r²SCAN+rVV10 and r²SCAN run on orthorhombic BiAlSe3 [Ama2, No. 40] finished: main Raman peak position = 179 cm-1, Raman peak area percent (strongest line) = 30, Raman efficiency (strongest line) = 3700 ×10⁻⁹ per cm per sr, Raman efficiency summed over all modes = 12000 ×10⁻⁹ per cm per sr, ⟨ε∞⟩ = 7.56
r2SCAN run on orthorhombic Rb2SnO2 [P212121, No. 19] finished: main Raman peak position = 566 cm-1, Raman peak area percent (strongest line) = 24, Raman efficiency (strongest line) = 72 ×10⁻⁹ per cm per sr, Raman efficiency summed over all modes = 300 ×10⁻⁹ per cm per sr, ⟨ε∞⟩ = 3.54
r²SCAN+rVV10 and r²SCAN run on cotunnite-type barium bromochloride finished: main Raman peak position = 135 cm-1, Raman peak area percent (strongest line) = 22, Raman efficiency (strongest line) = 41 ×10⁻⁹ per cm per sr, Raman efficiency summed over all modes = 180 ×10⁻⁹ per cm per sr, ⟨ε∞⟩ = 3.19
r2SCAN run on NaClO3 [P213] finished: main Raman peak position = 943 cm-1, Raman peak area percent (strongest line) = 39, Raman efficiency (strongest line) = 120 ×10⁻⁹ per cm per sr, Raman efficiency summed over all modes = 320 ×10⁻⁹ per cm per sr, ⟨ε∞⟩ = 2.32 [experiment: electronic permittivity 2.26 (square of refractive index, labelled sodium D line)]